First-principles data

TaBO4 in I41/a, (112) surface; r2SCAN meta-GGA; surface energy 0.75 J/m2
bismuthinite (bismuth trisulfide) in Pnma, #62, (100)-oriented surface, S termination above Bi; r²SCAN+rVV10; surface energy 0.30 J/m2
monoclinic SrNb2O6 (strontium metaniobate) in P21/c, #14, (012)-oriented surface, 2 O termination above SrO2; r2SCAN meta-GGA; surface energy 0.85 J/m2
monoclinic Si13As9 in P2/m, #10, (101)-oriented surface; r2SCAN meta-GGA; surface energy 0.22 J/m2